Computed values

Formula; Symmetry; Functional; E_above_hull [meV per atom]; N(EF) [per eV per atom]; Unrenormalised electronic heat capacity coefficient [mJ/(mol K²)]; Mass per unit volume [g/cc]
CsNi2F6; Fd-3m; r2SCAN+U; 0.0; 0.16; 3.42; 4.62